Formula & Theory & Remark & Result \\
\hline
Pt₃Sb IMC & DFT (r2SCAN) & - & volume change on forming from the elements -13.2 %; heat of formation -71.6 kJ/mol; energy above competing phases 20.0 kJ/mol; Young's modulus 130 GPa; bulk modulus 188 GPa; shear modulus 47 GPa \\
doubly substituted Cu₄Al (Cu → Zn at 6 of 16 Cu sites, Al → Sb at 1 of 4 Al sites) & DFT (r2SCAN) & it fails the test of stability & volume change on forming from the elements -2.36 %; heat of formation -0.0456 eV/atom; energy above competing phases 0.12 eV/atom \\
Cu₃Sn with 4/10 substitution of Sn atoms by Ga & DFT (r2SCAN) & - & volume change on forming from the elements -9.17 %; heat of formation -0.0389 eV/atom; energy above competing phases 0.015 eV/atom \\
Ni₃In with 3/6 substitution of In atoms by Sn & DFT (r2SCAN) & - & volume change on forming from the elements -14.0 %; heat of formation -0.110 eV/atom; energy above competing phases 0.029 eV/atom \\
AuSn₄ with 1/4 substitution of Au atoms by Pd & DFT (r2SCAN) & - & volume change on forming from the elements -1.15 %; heat of formation -0.118 eV/atom; energy above competing phases 0.022 eV/atom \\
Pt7Zn12 with Bi on 5 of 24 Zn sites & DFT (r2SCAN) & it fails the test of stability & volume change on forming from the elements -4.44 %; heat of formation -0.391 eV/atom; energy above competing phases 0.11 eV/atom \\
Ni₃Sn₂ with 1/12 substitution of Ni atoms by Zn & DFT (r2SCAN) & - & volume change on forming from the elements -13.8 %; heat of formation -0.250 eV/atom; energy above competing phases 0.018 eV/atom \\
Cu6Sn5 with Ni on 5 of 12 Cu sites & DFT (r2SCAN) & - & volume change on forming from the elements -9.07 %; heat of formation -0.166 eV/atom; energy above competing phases -0.018 eV/atom \\
Co₂Zn₁₁ with 2/4 substitution of Co atoms by Ni & DFT (r2SCAN) & - & volume change on forming from the elements -4.79 %; heat of formation -0.1229 eV/atom; energy above competing phases -0.0045 eV/atom \\
Ni₃Al with 6/15 substitution of Ni atoms by Au & DFT (r2SCAN) & - & volume change on forming from the elements -6.04 %; heat of formation -0.3331 eV/atom; energy above competing phases 0.0449 eV/atom \\
Pt₂Ga₃ with 4/8 substitution of Pt atoms by Au & DFT (r2SCAN) & it fails the test of stability & volume change on forming from the elements -1.60 %; heat of formation -0.419 eV/atom; energy above competing phases 0.046 eV/atom \\
Ni₁₃In₉ with 3/13 substitution of Ni atoms by Zn & DFT (r2SCAN) & - & volume change on forming from the elements -13.2 %; heat of formation -0.157 eV/atom; energy above competing phases 0.075 eV/atom \\
AgZn with 2/10 substitution of Zn atoms by In & DFT (r2SCAN) & - & volume change on forming from the elements -3.93 %; heat of formation -0.0138 eV/atom; energy above competing phases 0.028 eV/atom \\
Cu₃Sn with 6/30 substitution of Cu atoms by Zn & DFT (r2SCAN) & it fails the test of stability & volume change on forming from the elements -7.95 %; heat of formation 0.0189 eV/atom; energy above competing phases 0.077 eV/atom \\
Pd₂Sb with 1/8 substitution of Sb atoms by Sn & DFT (r2SCAN) & - & volume change on forming from the elements -13.7 %; heat of formation -0.467 eV/atom; energy above competing phases 0.0029 eV/atom \\
Pd₅Al₃ with 10/20 substitution of Pd atoms by Au & DFT (r2SCAN) & - & volume change on forming from the elements -5.04 %; heat of formation -0.607 eV/atom; energy above competing phases 0.042 eV/atom \\